monoclinic As₃Mg₂PSi₂ (C2, No. 5) by PET-OMAD-S (machine-learned potential) → unit-cell volume 362.1 Å³, number of atoms in the cell 16, volume per atom 22.63 Å³
cubic iron (Fm-3m, No. 225) by DFT (PBEsol) (remark: doubtful) → unit-cell volume (4 atoms) 39.40 Å³, volume per atom 9.850 Å³
monoclinic Ag₂Mg₂O₆Te (C2/m, No. 12) by r2SCAN meta-GGA → unit-cell volume (Z = 2) 303.6 Å³
orthorhombic GaGe₂Ru₃ (P2₁2₁2₁, No. 19) by r2SCAN meta-GGA → unit-cell volume 339.1 Å³, number of formula units Z 4
L21 InPd₂Zr by r2SCAN meta-GGA → unit-cell volume 285.0 Å³, number of atoms in the cell 16, volume per atom 17.81 Å³
orthorhombic AuV₅ (Cmmm, No. 65) by HISS → unit-cell volume 162.3 Å³, number of atoms in the cell 12
trigonal AsGa₆P₂Sb₃ (P3m1, No. 156) by DFT-LDA → unit-cell volume 289.4 Å³, number of atoms in the cell 12, volume per atom 24.12 Å³
orthorhombic Ag₅Cu₃Pd (Imm2, No. 44) by MACE-MPA-0 (machine-learned potential) → unit-cell volume (Z = 2) 284.0 Å³
15R-SiC (R3m) by DFT (PBE) → unit-cell volume (hexagonal axes, Z = 15) 315.0 Å³, volume per atom 10.50 Å³
trigonal Al₂Li₃PdZr₂ (P3m1, No. 156) by HSE06 hybrid DFT (remark: doubtful: this method may have relaxed the cell to another structure than the given one) → unit-cell volume 142.6 Å³, number of atoms in the cell 8, volume per atom 17.82 Å³
ZrF4 (P21/c) by r2SCAN meta-GGA → unit-cell volume (20 atoms) 240.2 Å³
PbSn3O8 (Cmmm) by DFT (PBEsol) → unit-cell volume (24 atoms) 303.3 Å³, volume per atom 12.64 Å³
In3AlGa2P3As3 (P31m) by DFT (PBE) → unit-cell volume 600.6 Å³, number of formula units Z 2, volume per atom 25.03 Å³
tetragonal SrTe₂ (I4/mcm, No. 140) by r2SCAN meta-GGA → unit-cell volume (Z = 4) 422.8 Å³
CaMn7O12 (Im-3) by r2SCAN+rVV10 → unit-cell volume (40 atoms) 396.0 Å³
rhombohedral GeSi₄ (R-3m, No. 166) by Tersoff (force field) → unit-cell volume (hexagonal axes, 30 atoms) 615.5 Å³
Al6Ge5 (R-3c) by r2SCAN+rVV10 → unit-cell volume (hexagonal axes, Z = 6) 1318 Å³
1T-HfS2 (P-3m1) by PBE+D3(BJ) → unit-cell volume (Z = 1) 64.56 Å³, volume per atom 21.52 Å³
hexagonal BFe₆GeSi (P-6, No. 174) by DFT (PBEsol) → unit-cell volume (9 atoms) 96.12 Å³
tetragonal HfN₂Ti (P4/mmm, No. 123) by DFT (PBE) → unit-cell volume 43.05 Å³, number of atoms in the cell 4
hexagonal CN₄Ta₃V₂ (P-6m2, No. 187) by PET-OMat-S (machine-learned potential) → unit-cell volume 102.1 Å³, number of formula units Z 1
triclinic CdMgS₂Se₄Zn₄ (P1, No. 1) by WC → unit-cell volume (12 atoms) 279.8 Å³
orthorhombic AuCsMgS₂ (Cmme, No. 67) by r2SCAN meta-GGA → unit-cell volume (20 atoms) 548.2 Å³
tetragonal HfNbO₄ (I4₁/amd, No. 141) by DFT (PBE) → unit-cell volume (Z = 4) 256.7 Å³